Simulation summary

We ran MACE-MPA-0 (machine-learned potential) on Cs3RbPd2H8 (space group P-4) and found that its Hill shear modulus is 6.09 GPa, its isotropic Young's modulus in the Voigt–Reuss–Hill (VRH) scheme is 16.23 GPa, its highest Gamma-point phonon wavenumber of the calculated cell is 1854 1/cm, its Cs2PdH4–Rb2PdH4 mixing energy (P42/mnm endmembers as reference) is 3.459 meV atom⁻¹, its Poisson's ratio νH in the Hill approximation is 0.332 and its longitudinal acoustic velocity (polycrystalline average) is 2.631 km/s.

When VCoSi (space group F-43m) ((001) plane strained biaxially by +1.6%) is calculated with MS2, the strain energy Es is 7.380 meV atom⁻¹ and the mean biaxial stress (tension positive) is 5.630 GPa.

We ran r²SCAN on Y2AgAu3Ga4 (space group P-4m2) and found that its unscreened free-carrier plasma energy ħω_p is 5.58 eV, its minimum Drude plasma frequency over polarization directions is 5.21 eV, its first (lowest) plasmon energy is 11.99 eV, its localised surface plasmon Q factor (−ε1/ε2) for 633 nm light is 0.37, its percentage of solar radiation absorbed by an opaque slab is 37 % and its daylight transmittance of a 10 nm film is 31 %.

We ran r²SCAN on SrHf4S8 (space group R-3m) and found that its E_f is -1.9 eV atom⁻¹.

We ran rVV10 on δ-VN and found that its bulk modulus is 275 GPa. When VN (B1, Fm-3m) is measured, the bulk modulus is 268 GPa (film on MgO substrate).

When a neutral Rh-on-Sn antisite defect in LuRhSn (space group P31m) (27 atoms/cell) is calculated with r²SCAN, the density of states within about 0.4 eV of the Fermi energy is 0.534 states/eV per atom.

We ran r²SCAN on η-carbide Mo4Ni2C (remark: without LO-TO splitting) and found that its highest phonon wavenumber at q = 0 (without LO–TO splitting) is 664 1/cm.

We ran r2SCAN+rVV10 on t-ZrO2(001) on top of rhombohedral BaSiF6(10-10) and found that its ideal work of separation (W_sep) is 0.459 J m⁻², its minimum atom–atom distance between film and substrate is 2.21 Å and its dipole-induced potential shift at the interface is 0.680 eV.

We ran r²SCAN on NiCuAs2 (space group P-3m1) and found that its plasma energy is 6.04 eV, its rms band velocity at the Fermi level is 7.97 ×10⁵ m/s, its product of resistivity and mean free path is 11.2 ×10⁻¹⁶ Ω m², its lowest plasma frequency ωp is 5.01 eV, its maximum plasma frequency is 6.49 eV and its ρ0λ along the best axis is 9.84 ×10⁻¹⁶ Ω m².

We ran r²SCAN on CrPN3 (space group Amm2) and found that its E_f is -0.4 eV atom⁻¹.

We ran MACE-MPA-0 (machine-learned potential) on Ni2CuIn2 (space group P-3m1) (remark: without LO-TO splitting) and found that its highest phonon wavenumber at q = 0 (without LO–TO splitting) is 202 1/cm.

We ran r²SCAN on La2Co2Sn (space group C2/c) and found that its stiffness coefficient c46 is -4.0 GPa.

We ran r²SCAN on Hf2ON2 (space group P1) and found that its E_f is -2.5 eV atom⁻¹.

When LaRh6In5 (space group Cmmm) is calculated with r²SCAN, the electric field gradient Vzz at La is 4.92 ×10²¹ V/m², the electric field gradient asymmetry η at the lanthanum nucleus is 0.27, the abs(CQ) for La is 24.5 MHz and the highest NQR transition frequency for La is 5.22 MHz.

When Hf2Ti2Mn3Ir (space group Pmmm) ((100) plane strained biaxially by +0.8%) is calculated with GGA-PBEsol, the magnetic moment per atom is 0.1 μB/atom.

When YScCu2Ga2 (space group P-3m1) (under 3 GPa pressure) is calculated with HSE, the density of states within about 0.2 eV of the Fermi energy is 0.318 states/eV per atom.